First-principles data

| Formula | Space group | Method | Energy above hull [meV/atom] | Cohesive energy [eV/atom] | States at Fermi level [per eV per atom] | Unenhanced Sommerfeld coefficient [mJ/(mol K²)] | Density [g/cm³] |
|---|---|---|---|---|---|---|---|
| ordered BaIn0.5Ga3.5 | P-4m2, no. 115 | r2SCAN meta-GGA | 10 | 3.13 | 0.23 | 2.65 | 6.26 |